{"formula": "Sc6Ge2PS3", "sg": "C2/m, monoclinic", "xc": "DFT (r2SCAN)", "unit cell volume (24 atoms) [Å³]": 458.4, "volume per atom [Å³]": 19.10}
{"formula": "CrFeAg2F7", "sg": "Imma, orthorhombic", "xc": "PBE+U", "cell volume [Å³]": 627.9, "number of atoms in the cell": 44}
{"formula": "Fe2P-type barium chloride", "xc": "DFT (r2SCAN)", "unit cell volume (Z = 3) [Å³]": 264.9}
{"formula": "cadmium(II) oxide", "sg": "P6_3/mmc, hexagonal", "xc": "OFR2", "cell volume V (4 atoms) [Å³]": 61.39}
{"formula": "PbAu2GeSe4", "sg": "I-4, tetragonal", "xc": "PET-MAD-S 1.6 (machine-learned potential)", "volume of the unit cell [Å³]": 449.8, "number of atoms in the cell": 16}
{"formula": "MgGe2PbO5", "sg": "P3m1, trigonal", "xc": "r2SCAN+rVV10", "remark": "doubtful: it relaxed to a cell whose proportions differ from the given one's by over 8%", "cell volume V (9 atoms) [Å³]": 134.1, "volume per atom [Å³]": 14.90}
{"formula": "SnNbSr2O6", "sg": "P4/mmm, tetragonal", "xc": "DFT (PBEsol)", "unit-cell volume (10 atoms) [Å³]": 132.5}
{"formula": "CdHgRb2F6", "sg": "Fm-3m, cubic", "xc": "DFT (r2SCAN)", "cell volume V [Å³]": 718.4, "number of formula units Z": 4}